First-principles data

* CdY in contact with HfSiO4: r2SCAN with HSE06 band edges (remark: a learned potential made the glass; doubtful) hole Schottky barrier 5.11 eV
* C2/c BiVO4(010) on I-42m Zr3GeO8(001): r2SCAN+rVV10 with HSE06 band edges ΔE_v (BiVO4 relative to Zr3GeO8) 0.80 eV, ΔE_c (BiVO4 relative to Zr3GeO8) -1.77 eV
* Al14.2Ba12.6La11.7Si3.3O58.2 glass: r2SCAN+rVV10 (remark: a learned potential made the glass; this method failed its lab check; its conductivities tend to be low) κ_AF(300 K) 0.588 W/m-K, thermal diffusivity at room temperature 0.304 mm²/s
* Sc2GeS (R-3m): r2SCAN+rVV10 magnetization M 0.00 μB per atom
* monoclinic AgRb3Cs4Cl8 (C2/m, monoclinic): r2SCAN+rVV10 average Cs Bader charge 0.85 e, average Rb Bader charge 0.85 e, average Ag Bader charge 0.63 e, average Cl Bader charge -0.82 e
* BaSrGeAs2 (P21), +1.5% biaxial strain in the (001) plane: r2SCAN0 calculated smallest valence-to-conduction band gap at the same k-point 1.930 eV
* SrSnSe2 (Pmn21): HSE06 hybrid DFT calculated energy band gap 0.97 eV
* orthorhombic Cs2BO3H (Pnma, orthorhombic): r2SCAN meta-GGA valence-band separation E_v1 − E_v2 0.00 eV
* arsenic-antimony-tellurium glass (20 at.% As, 27 at.% Sb and 53 at.% Te): r2SCAN+rVV10 (remark: a learned potential made the glass; its conductivities tend to be high) glass-limit thermal conductivity at room temperature from Cahill's formula 0.24 W/m-K, high-temperature limit of the Cahill-Pohl minimum thermal conductivity 0.25 W/m-K, compressional wave velocity 2.23 km/s, transverse elastic wave velocity 1.19 km/s
* C10H24AlN3 (P-1): r2SCAN+rVV10 stiffness coefficient c11 17.1 GPa, stiffness coefficient c12 6.6 GPa, stiffness coefficient c13 8.1 GPa, stiffness coefficient c22 27.7 GPa, stiffness coefficient c23 8.5 GPa, stiffness coefficient c33 20.6 GPa
* tetragonal Ru5V4Ta (P4/mmm, tetragonal): r2SCAN meta-GGA volume 13.9 Å³ per atom
* tetragonal MoGaO4F (P4/nmm, tetragonal): GGA-PBEsol formation energy from the elements -2.09 eV atom⁻¹
* orthorhombic CuIr2Sr2Si3 (Amm2, orthorhombic): r2SCAN meta-GGA formation energy from the elements -0.72 eV atom⁻¹
* monoclinic V4Mg2O9 (C2/c, monoclinic): r2SCAN meta-GGA theoretical density 4.44 g cm⁻³, decomposition energy ΔE_d (compound minus competing phases) 24 meV atom⁻¹, E_coh 5.92 eV atom⁻¹
* monoclinic HgCu2GeSeS3 (Cm, monoclinic), (110)-oriented surface: HSE06, as a correction to r2SCAN+rVV10 (remark: about 0.3 eV more on a face of like energy; a learned potential puts a cut that couldn't be used 0.10 J/m² lower) surface ionization energy (HSE06) 5.41 eV, HSE06 electron affinity of the most stable surface 4.44 eV
* monoclinic TiCuGd2O6 (P2_1/m, monoclinic): r2SCAN+U lowest zone-center optical phonon frequency 79 cm^-1
* Mg4MnPd5 (P4/mmm), (110) surface, 4.3 Å film: GGA-PBEsol (remark: not the ground state) spin polarization around the Fermi energy -5.85 %, maximum local spin moment 4.087 μB
* rhombohedral SnNi2Ti2Sb (R3m, rhombohedral): r2SCAN meta-GGA average Ti Bader charge 1.38 e, average Ni Bader charge -1.00 e, average Sn Bader charge -0.30 e, average Sb Bader charge -0.47 e
* monoclinic Ru2FeRbO8 (C2/m, monoclinic): r2SCAN + SOC m_orb(Fe) for M ∥ b 0.032 μB, m_orb(Ru) for M ∥ b -0.047 μB
* hexagonal LaCaTe2 (P6_3/mmc, hexagonal): r2SCAN+rVV10 modulus of the La atomic spin moment with SO coupling 0.31 μB
* double perovskite NbAlSr2O6, N at the O position, in the growth that favours it most: r2SCAN with HSE06 band edges midgap formation energy 1.48 eV
* trigonal Ga3Fe2Mn4 (P-3m1, trigonal): r2SCAN + SOC spin magnetization μ₀M 1.81 T
* orthorhombic Ga2Ba3Si2 (Immm, orthorhombic): r2SCAN meta-GGA absorptive part ε_2 of the interband dielectric function averaged from 800 to 2500 nm 10
* tetragonal Pd15Mg4Te (P4/mmm, tetragonal): r2SCAN meta-GGA σ_abs/V for a small spherical nanoparticle in water at λ = 400–700 nm 16 μm²/μm³, σ_abs/V for a small spherical nanoparticle in water at λ = 700–1350 nm 5.0 μm²/μm³
* cubic ordered Mg0.75Zn0.25O (Pm-3m, cubic), Al at the Mg position: DD-RSH-CAM (+/0) CTL above the VBM 6.14 eV, (+/0) CTL below the CBM 0.03 eV
* tetragonal InPd2Sc2 (P4/mbm, tetragonal): r2SCAN meta-GGA stiffness coefficient c11 168 GPa, stiffness coefficient c12 87.6 GPa, stiffness coefficient c13 81.9 GPa, stiffness coefficient c33 142 GPa, stiffness coefficient c44 43.1 GPa, stiffness coefficient c66 43.7 GPa
* tetragonal Al5Ir (I4/mcm, tetragonal), neutral Ir self-interstitial, 48-atom cell: r2SCAN meta-GGA DOS near E_F (about ±0.4 eV) 0.254 states/eV per atom
* A-type Y2O3 (P-3m1): r2SCAN shifted to the HSE06 gap refractive index n (λ → ∞) 1.98, high-frequency relative permittivity 3.91, index of refraction at 589 nm 2.01, birefringence in the long-wavelength limit 0.046, birefringence (λ = 589 nm) 0.047, reciprocal dispersive power 43 [lab value: Y2O3 (C, Ia-3): refractive index 1.915 (at 589 nm); Y2O3 (Ia-3): electronic permittivity 3.64]
* HfZrNbN2 (R3m): PET-OMAD-S (machine-learned potential) lowest ω_opt(Γ) (< 0 if imaginary) 90.63 cm^-1
* hexagonal MnEuOS (P6_3mc, hexagonal): r2SCAN meta-GGA energy offset ΔE to the next same-spin valence band 0.00 eV
* orthorhombic Ga5Cu2La (Immm, orthorhombic): r2SCAN meta-GGA ε_2^inter(0.5 eV) 77, ε_2^inter(0.75 eV) 53, ε_2^inter(1 eV) 39, ε_2^inter(1.25 eV) 40, ε_2^inter(1.5 eV) 40, ε_2^inter(2 eV) 34
* beta′-Mg9Si5: r2SCAN meta-GGA Pugh ratio (K/G) 1.46, speed of longitudinal sound waves 7.36 km/s, shear sound velocity 4.40 km/s, Debye sound velocity v_D 4.87 km/s, θ_Debye 540 K, amorphous limit of the lattice thermal conductivity 1.2 W/m-K